| formula | symmetry | system | functional | remark | heat of solution ΔH_sol from the pure element [eV] |
|---|---|---|---|---|---|
| dicobalt boride | I4/mcm, #140 | dilute Ba-for-Co substitution (Ba_Co) | DFT (r2SCAN) | with a chemical potential of 0.0 eV for the replaced atom | 9.09 |
| Mn3Pd5 | Cmmm | dilute Sr solute | DFT (r2SCAN) | it replaces Mn; with a chemical potential of -0.88 eV for the replaced atom | 0.23 |
| Pd3NiSi4 | P21/m, #11 | single arsenic impurity atom | DFT (r2SCAN) | it replaces Si; with a chemical potential of 0.0 eV for the replaced atom | 0.61 |
| C40 TaSi2 | P6222 | dilute Ir solute | DFT (r2SCAN) | it replaces Ta; with a chemical potential of -1.38 eV for the replaced atom | -0.02 |
| L12-ordered Pt3Cr | - | single hafnium impurity atom | DFT (r2SCAN) | it replaces Cr; with a chemical potential of -1.19 eV for the replaced atom | -4.28 |
| tantalum nitride | P-62m, #189 | single cobalt impurity atom | DFT (r2SCAN) | it replaces Ta; with a chemical potential of -1.69 eV for the replaced atom | 1.63 |
| Zn3Zr3N | Fd-3m, #227 | dilute O-for-N substitution (O_N) | DFT (r2SCAN) | with a chemical potential of -3.9 eV for the replaced atom | -5.55 |
| tetragonal yttrium disilicide | - | single scandium impurity atom | DFT (r2SCAN) | it replaces Y; with a chemical potential of -1.93 eV for the replaced atom | -1.20 |